Computed values

Task: estimate the RPA, on RPBE's structures result for the (100) surface of BiPtSe [P213].
Answer: adsorption energy of OH in the RPA 0.84 eV, adsorption energy of O in the RPA 1.91 eV and adsorption energy of O less that of OH in the RPA 1.07 eV